rev-vdW-DF2 gives hexagonal N (P6$_{3}$/mmc, #194) a volume of the unit cell of 85.88 Å³, a number of atoms in the cell of 4 and a volume per atom of 21.47 Å³. r²SCAN predicts that La2ZnO4 (Cmce) has a volume of the unit cell of 392.8 Å³ and a number of atoms in the cell of 28. r²SCAN gives tetragonal Ca$_{4}$Zn$_{2}$N$_{2}$BiSb (I4/mmm, #139) a volume of the unit cell of 409.1 Å³ and a number of atoms in the cell of 20. r²SCAN predicts that hexagonal YPdPb (P$\bar{6}$2m, #189) has a volume of the unit cell of 203.8 Å³ and a number of formula units Z of 3. r²SCAN gives SmHS (P63/mmc) a volume of the unit cell (6 atoms) of 97.56 Å³ and a volume per atom of 16.26 Å³. r2SCAN+rVV10 predicts that triclinic BaAl$_{2}$TeI$_{6}$ (P1, #1) has a volume of the unit cell (10 atoms) of 412.7 Å³. PBE gives BaSc2ZrO6 (R32) a volume of the unit cell (hexagonal axes, 30 atoms) of 409.0 Å³. SevenNet-l3i5+D3(BJ) (machine-learned potential) predicts that orthorhombic Cd$_{5}$Se$_{3}$Te$_{2}$ (Imm2, #44) has a volume of the unit cell (20 atoms) of 618.7 Å³ and a volume per atom of 30.94 Å³. r2SCAN+U+rVV10 gives Ba4CaCu2O6(CO3) (Pmm2) a volume of the unit cell of 271.8 Å³ and a number of atoms in the cell of 17. PBE+D3(BJ) predicts that tetragonal Cs$_{2}$RbI$_{3}$ (I4/mmm, #139) has a volume of the unit cell of 656.4 Å³ and a number of formula units Z of 2. HSE06 predicts that tetragonal MgTaPt$_{2}$ (P4/mmm, #123) has a volume of the unit cell (Z = 1) of 63.15 Å³ and a volume per atom of 15.79 Å³. PBEsol gives SrPtTeO6 (P312) a volume of the unit cell (Z = 1) of 127.8 Å³ and a volume per atom of 14.19 Å³. HSE06+D3 gives orthorhombic CsSmZnTe$_{3}$ (Cmcm, #63) a volume of the unit cell of 826.8 Å³ and a number of atoms in the cell of 24. HSE06 gives monoclinic YScNb$_{3}$C$_{4}$ (Cm, #8) a volume of the unit cell of 240.8 Å³ and a number of formula units Z of 2. PBE gives tetragonal Ca$_{2}$Mn$_{6}$AsP$_{4}$ (I4mm, #107) a volume of the unit cell (26 atoms) of 389.2 Å³. r2SCANh predicts that FeV2O4 (I41/amd) has a volume of the unit cell (Z = 4) of 299.0 Å³. r2SCAN+rVV10 predicts that rhombohedral Y$_{2}$O$_{3}$ (R$\bar{3}$c, #167) has a volume of the unit cell (hexagonal axes, 30 atoms) of 433.1 Å³ and a volume per atom of 14.44 Å³. r²SCAN gives monoclinic CuAuCdO (Pc, #7) a volume of the unit cell (Z = 20) of 1113 Å³. LDA gives GaAsO4 (Cmmm) a volume of the unit cell of 114.1 Å³, a number of formula units Z of 2 and a volume per atom of 9.512 Å³. MACE-MPA-0+D3(BJ) (machine-learned potential) gives tetragonal K$_{5}$Sr$_{2}$P$_{3}$ (I4/mmm, #139) a volume of the unit cell of 624.3 Å³, a number of atoms in the cell of 20 and a volume per atom of 31.21 Å³. r²SCAN predicts that triclinic PtGe$_{3}$P$_{2}$ (P1, #1) has a volume of the unit cell of 222.8 Å³ and a number of atoms in the cell of 12. PBEsol gives Hf2TiPt3Zn3 (Cmcm) a volume of the unit cell (36 atoms) of 584.6 Å³. r²SCAN predicts that tetragonal SrCo$_{2}$GeP (I4mm, #107) has a volume of the unit cell of 171.3 Å³ and a number of formula units Z of 2. PBEsol gives B-Nb2O5 (C2/c) a volume of the unit cell of 335.4 Å³ and a number of atoms in the cell of 28. HSE06 predicts that rhombohedral Hf$_{3}$N (R$\bar{3}$c, #167) has a volume of the unit cell (hexagonal axes, Z = 6) of 418.8 Å³. r2SCAN+rVV10 gives RbCaH3 (Pm-3m) a volume of the unit cell (5 atoms) of 90.60 Å³. PBEsol predicts that tetragonal Mo$_{5}$Sb$_{4}$ (I4/m, #87) has a volume of the unit cell of 345.7 Å³ and a number of atoms in the cell of 18. r2SCAN+rVV10 gives orthorhombic LaBi$_{2}$ (Cmce, #64) a volume of the unit cell of 790.8 Å³ and a number of formula units Z of 8. PBEsol gives LiS (Fm-3m) a volume of the unit cell (8 atoms) of 121.4 Å³. r²SCAN gives tetragonal RhPt$_{4}$ (I4/m, #87) a volume of the unit cell of 150.5 Å³ and a number of formula units Z of 2. r²SCAN predicts that tetragonal Hf$_{2}$MnSi$_{2}$ (P4/mbm, #127) has a volume of the unit cell (10 atoms) of 163.4 Å³. r2SCAN+rVV10 predicts that C34H44 (P-1) has a volume of the unit cell (78 atoms) of 629.5 Å³.